DFT results

Formula; Symmetry; Functional; Result
rhombohedral TaLaRa2O6; R-3m; r2SCAN meta-GGA; theoretical smallest direct gap 4.05 eV
rhombohedral YLuN2; R-3m; HSE06 hybrid DFT; theoretical smallest direct gap 1.57 eV
tetragonal BaC2; -; r2SCAN meta-GGA; theoretical smallest direct gap 2.63 eV
calcite-type InBO3; -; HSE06 hybrid DFT; "theoretical smallest direct gap 5.21 eV; density ρ 5.50 g/cc; energy relative to competing phases -86 meV per atom"
KAgSe; P63/mmc; HSE06 hybrid DFT; theoretical smallest direct gap 1.13 eV
monoclinic ScYLi2O4; P2_1/m; HSE06 hybrid DFT; theoretical smallest direct gap 6.09 eV
orthorhombic NaIO2F2; Cmcm; HSE06 hybrid DFT; theoretical smallest direct gap 6.14 eV
cubic BaNaAs; F-43m; HSE06 hybrid DFT; theoretical smallest direct gap 2.22 eV
Cs2NaAl3F12; R-3m; r2SCAN0; "theoretical smallest direct gap 10.92 eV; density ρ 3.89 g/cc; energy relative to competing phases -29 meV per atom"
KSnBr3; R-3; HSE06 hybrid DFT; "theoretical smallest direct gap 3.83 eV; theoretical band-gap energy (incl. SOC) 3.68 eV"
orthorhombic Na2CsSb; Pmmn; HSE06 hybrid DFT; theoretical smallest direct gap 1.02 eV
monoclinic ThN2H2; P2_1/m; HSE06 hybrid DFT; theoretical smallest direct gap 3.95 eV